DFT results

r²SCAN+rVV10 predicts that RuS3Cl8 (P-1, triclinic) has an electrons per atom (filled shells, Ru 4d) of 6.9, a band centre from the valence band top (filled shells, Ru 4d) of -1.96 eV, an electrons per atom (filled shells, S 3p) of 3.6, an electrons per atom (filled shells, Cl 3p) of 5.2 and a band centre from the valence band top (filled shells, Cl 3p) of -2.83 eV.
r²SCAN predicts that ZrNiCuGa (F-43m) has an electrons per atom (filled shells, Ga 4s) of 1.2, a band centre from the Fermi level (filled shells, Ga 4s) of -7.30 eV, an electrons per atom (filled shells, Ga 4p) of 2.7 and a band centre from the Fermi level (filled shells, Ga 4p) of -3.20 eV.
r²SCAN predicts that Ti2Ni3CuAl2 (P3m1, trigonal) has an electrons per atom (filled shells, Ti 3d) of 2.9, a band centre from the Fermi level (filled shells, Ti 3d) of -1.99 eV, an electrons per atom (filled shells, Ni 3d) of 8.8, a band centre from the Fermi level (filled shells, Ni 3d) of -2.28 eV, an electrons per atom (filled shells, Cu 3d) of 9.6 and a band centre from the Fermi level (filled shells, Cu 3d) of -3.72 eV.
r²SCAN gives Zn2Ga12Al5 (C2/m, monoclinic) an electrons per atom (filled shells, Zn 3d) of 9.9, a band centre from the Fermi level (filled shells, Zn 3d) of -7.83 eV, an electrons per atom (filled shells, Ga 4s) of 1.2, a band centre from the Fermi level (filled shells, Ga 4s) of -5.68 eV, an electrons per atom (filled shells, Ga 4p) of 2.0 and a band centre from the Fermi level (filled shells, Ga 4p) of -4.13 eV.
r²SCAN gives Ca2Pt9Ga6 (P6/mmm) an electrons per atom (filled shells, Pt 5d) of 9.0, a band centre from the Fermi level (filled shells, Pt 5d) of -3.45 eV, an electrons per atom (filled shells, Ga 4s) of 1.2, a band centre from the Fermi level (filled shells, Ga 4s) of -7.25 eV, an electrons per atom (filled shells, Ga 4p) of 2.3 and a band centre from the Fermi level (filled shells, Ga 4p) of -3.93 eV.
r²SCAN gives NdPd2Si (Pnma, orthorhombic) an electrons per atom (filled shells, Nd 5d) of 2.1, a band centre from the Fermi level (filled shells, Nd 5d) of -2.86 eV, an electrons per atom (filled shells, Pd 4d) of 9.3, a band centre from the Fermi level (filled shells, Pd 4d) of -3.62 eV, an electrons per atom (filled shells, Si 3p) of 2.9 and a band centre from the Fermi level (filled shells, Si 3p) of -3.38 eV.
r²SCAN gives BaAu2As2 (C2/m, monoclinic) an electrons per atom (filled shells, Ba 5p) of 6.0, a band centre from the Fermi level (filled shells, Ba 5p) of -13.81 eV, an electrons per atom (filled shells, Au 5d) of 9.7, a band centre from the Fermi level (filled shells, Au 5d) of -4.67 eV, an electrons per atom (filled shells, As 4s) of 1.8 and a band centre from the Fermi level (filled shells, As 4s) of -11.18 eV.
r²SCAN predicts that NbPd12Ga3 (P4/mmm) has an electrons per atom (filled shells, Nb 4d) of 3.9, a band centre from the Fermi level (filled shells, Nb 4d) of -3.32 eV, an electrons per atom (filled shells, Pd 4d) of 9.3, a band centre from the Fermi level (filled shells, Pd 4d) of -2.87 eV, an electrons per atom (filled shells, Ga 4s) of 1.2 and a band centre from the Fermi level (filled shells, Ga 4s) of -6.35 eV.
r²SCAN+U predicts that Mn2V3Sb(PO4)6 (P1, triclinic) has an electrons per atom (filled shells, Mn 3d) of 5.1, a band centre from the valence band top (filled shells, Mn 3d) of -3.37 eV, an electrons per atom (filled shells, V 3d) of 3.0, a band centre from the valence band top (filled shells, V 3d) of -2.39 eV, an electrons per atom (filled shells, Sb 5s) of 0.7 and a band centre from the valence band top (filled shells, Sb 5s) of -12.15 eV.
r²SCAN+rVV10 gives Cs3AuTe (P2_1/m, monoclinic) an electrons per atom (filled shells, Te 5p) of 5.4 and a band centre from the valence band top (filled shells, Te 5p) of -1.61 eV.
r²SCAN predicts that ScTi2W (P4/mmm, tetragonal) has an electrons per atom (filled shells, Sc 3d) of 1.8, a band centre from the Fermi level (filled shells, Sc 3d) of -1.12 eV, an electrons per atom (filled shells, Ti 3d) of 2.9, a band centre from the Fermi level (filled shells, Ti 3d) of -1.38 eV, an electrons per atom (filled shells, W 5d) of 5.2 and a band centre from the Fermi level (filled shells, W 5d) of -1.85 eV.
r²SCAN predicts that Sr2Pd6AuSb (C2/m, monoclinic) has an electrons per atom (filled shells, Pd 4d) of 9.5, a band centre from the Fermi level (filled shells, Pd 4d) of -2.57 eV, an electrons per atom (filled shells, Au 5d) of 9.7, a band centre from the Fermi level (filled shells, Au 5d) of -4.32 eV, an electrons per atom (filled shells, Sb 5s) of 1.6 and a band centre from the Fermi level (filled shells, Sb 5s) of -10.21 eV.
r²SCAN+rVV10 predicts that C4H3KN2O4 (C2/c, monoclinic) has an electrons per atom (filled shells, K 3p) of 6.0, a band centre from the valence band top (filled shells, K 3p) of -11.53 eV, an electrons per atom (filled shells, C 2p) of 2.5, a band centre from the valence band top (filled shells, C 2p) of -5.39 eV, an electrons per atom (filled shells, O 2p) of 4.5 and a band centre from the valence band top (filled shells, O 2p) of -3.66 eV.
r²SCAN+rVV10 predicts that C16H19ClFN (P-1, triclinic) has an electrons per atom (filled shells, C 2p) of 2.9, a band centre from the valence band top (filled shells, C 2p) of -4.42 eV, an electrons per atom (filled shells, H 1s) of 0.7, a band centre from the valence band top (filled shells, H 1s) of -5.27 eV, an electrons per atom (filled shells, N 2p) of 3.2 and a band centre from the valence band top (filled shells, N 2p) of -6.78 eV.
r²SCAN gives Mn3FeN (Pm-3m) an electrons per atom (filled shells, Mn 3d) of 5.6, a band centre from the Fermi level (filled shells, Mn 3d) of -2.83 eV, an electrons per atom (filled shells, Fe 3d) of 6.7, a band centre from the Fermi level (filled shells, Fe 3d) of -2.76 eV, an electrons per atom (filled shells, N 2p) of 4.4 and a band centre from the Fermi level (filled shells, N 2p) of -6.39 eV.
r²SCAN+rVV10 gives Ba2ZnBiSb (P2_1/m, monoclinic) an electrons per atom (filled shells, Ba 5p) of 6.0, a band centre from the valence band top (filled shells, Ba 5p) of -13.71 eV, an electrons per atom (filled shells, Zn 3d) of 10, a band centre from the valence band top (filled shells, Zn 3d) of -7.45 eV, an electrons per atom (filled shells, Bi 6s) of 1.9 and a band centre from the valence band top (filled shells, Bi 6s) of -10.61 eV.
r²SCAN+rVV10 predicts that CaAl2Si2-type BaCd2As2 (P-3m1) has an electrons per atom (filled shells, As 4p) of 4.8 and a band centre from the valence band top (filled shells, As 4p) of -2.13 eV.
r²SCAN gives Pd6Sn2S (P-62m, hexagonal) an electrons per atom (filled shells, S 3p) of 4.4 and a band centre from the Fermi level (filled shells, S 3p) of -5.49 eV.
r²SCAN+rVV10 gives KBBr3 (P21/c) an electrons per atom (filled shells, K 3p) of 6.0, a band centre from the valence band top (filled shells, K 3p) of -12.27 eV, an electrons per atom (filled shells, B 2p) of 2.2, an electrons per atom (filled shells, Br 4p) of 5.3 and a band centre from the valence band top (filled shells, Br 4p) of -1.81 eV.
r²SCAN+rVV10 predicts that Cs3AcBi2Te6 (C2/m, monoclinic) has an electrons per atom (filled shells, Cs 5p) of 6.0, a band centre from the valence band top (filled shells, Cs 5p) of -8.26 eV, an electrons per atom (filled shells, Bi 6s) of 2.0, a band centre from the valence band top (filled shells, Bi 6s) of -10.00 eV, an electrons per atom (filled shells, Bi 6p) of 2.4 and an electrons per atom (filled shells, Ac 6d) of 1.8.
r²SCAN gives Li2ZrN2 (P-3m1) an electrons per atom (filled shells, Zr 4d) of 2.1, a band centre from the valence band top (filled shells, Zr 4d) of -2.86 eV, an electrons per atom (filled shells, N 2p) of 4.5 and a band centre from the valence band top (filled shells, N 2p) of -2.16 eV.
r²SCAN gives Na2Mo3Te3O16 (C2, monoclinic) an electrons per atom (filled shells, O 2p) of 4.8 and a band centre from the valence band top (filled shells, O 2p) of -2.82 eV.
r²SCAN gives PtAgAu4 (Cmc2_1, orthorhombic) an electrons per atom (filled shells, Pt 5d) of 9.2, a band centre from the Fermi level (filled shells, Pt 5d) of -2.46 eV, an electrons per atom (filled shells, Ag 4d) of 9.9, a band centre from the Fermi level (filled shells, Ag 4d) of -4.52 eV, an electrons per atom (filled shells, Au 5d) of 9.8 and a band centre from the Fermi level (filled shells, Au 5d) of -4.26 eV.
r²SCAN gives HfNb2Pd5Pt4 (I4/mmm, tetragonal) an electrons per atom (filled shells, Hf 5d) of 2.9, a band centre from the Fermi level (filled shells, Hf 5d) of -3.46 eV, an electrons per atom (filled shells, Nb 4d) of 4.0, a band centre from the Fermi level (filled shells, Nb 4d) of -3.24 eV, an electrons per atom (filled shells, Pd 4d) of 9.2 and a band centre from the Fermi level (filled shells, Pd 4d) of -3.36 eV.